La6Sb5S [C2/m, monoclinic] was studied in r2SCAN+rVV10 (remark: metallic, and in good metals electrons carry most of the heat), where its bulk over shear modulus equals 1.73, its longitudinal sound speed equals 4.18 km/s, its transverse sound speed equals 2.39 km/s, its mean sound speed equals 2.65 km/s, its Debye temperature equals 246 K and its minimum lattice thermal conductivity equals 0.48 W/(m K).

Within DFT (r2SCAN), intermetallic Zr7Zn [P4/mmm, tetragonal] (remark: metallic, and in good metals electrons carry most of the heat) is found to have a bulk over shear modulus of 2.50, a longitudinal sound speed of 4.59 km/s, a transverse sound speed of 2.35 km/s, a mean sound speed of 2.63 km/s, a Debye temperature of 279 K and a minimum lattice thermal conductivity of 0.66 W/(m K).

MgCd3Te4 [I-42m] was studied in r2SCAN+rVV10, where its bulk over shear modulus equals 3.10, its longitudinal sound speed equals 3.35 km/s, its transverse sound speed equals 1.59 km/s, its mean sound speed equals 1.79 km/s, its Debye temperature equals 164 K and its minimum lattice thermal conductivity equals 0.34 W/(m K).

Within DFT (r2SCAN), the yttrium cobalt silicide Y2CoSi [Amm2, orthorhombic] (remark: metallic, and in good metals electrons carry most of the heat) is found to have a bulk over shear modulus of 1.82, a longitudinal sound speed of 4.98 km/s, a transverse sound speed of 2.80 km/s, a mean sound speed of 3.12 km/s, a Debye temperature of 333 K and a minimum lattice thermal conductivity of 0.76 W/(m K).